formula; space group; method; result
Rh3NiGa2; Cmmm; DFT (r2SCAN); unit cell volume (Z = 2) 157.9 Å³
Ir4AgB3; Pmmm; DFT (r2SCAN); "unit cell volume 191.2 Å³; number of atoms in the cell 16"